DFT results

formula, symmetry, method, result
PdPtB, Cm, r²SCAN, unit cell volume (24 atoms) 310.2 Å³
ordered Si₀.₅Sn₀.₅, P6₃mc, PET-OMAD-S (machine-learned potential), volume of the conventional unit cell (4 atoms) 107.5 Å³
HfAsBi, P4/nmm, PET-MAD-S 1.6 (machine-learned potential), volume of the conventional unit cell (6 atoms) 143.6 Å³
CuSi, Immm, MACE-MPA-0 (machine-learned potential), cell volume 113.5 Å³; number of atoms in the cell 8